Computed values

## Fe<sub>3</sub>Si<sub>2</sub>O<sub>8</sub> (space group P2<sub>1</sub>/c)
r2SCAN+U results
highest spin moment in any atom-centred sphere: 3.98 Bohr magnetons
avg. spin splitting (VBM − 1 eV to VBM): 0.007 eV
mean spin-splitting energy over the first 1 eV of the unoccupied bands: 0.006 eV
energy difference E<sub>non</sub>-AM − E<sub>AM</sub> between the most stable non-altermagnetic and altermagnetic orders: 3.8 meV per magnetic atom

## RhPt<sub>12</sub>In<sub>3</sub> (space group P4/mmm)
DFT (r2SCAN) results
bulk modulus: 228 GPa

## Rb<sub>2</sub>AcNpTe<sub>4</sub> (space group P2/m)
r2SCAN+rVV10 results
main component V<sub>zz</sub> of the EFG tensor at Ac: 5.94 ×10²¹ V/m²
Ac quadrupolar asymmetry parameter η<sub>Q</sub>: 0.55

## gamma-BaAlF5 (space group P21), holes
HSE06 + SOC results
remark: The holes are so heavy that they may hop rather than move in bands, which the calculation assumes
Seebeck coefficient α for a doping density of 1e+18/cm³ at 900 K: 912 uV/K
Seebeck coefficient α for a doping density of 1e+19/cm³ at 900 K: 713 uV/K
Seebeck coefficient α for a doping density of 1e+20/cm³ at 900 K: 515 uV/K
Seebeck coefficient α for a doping density of 1e+21/cm³ at 900 K: 319 uV/K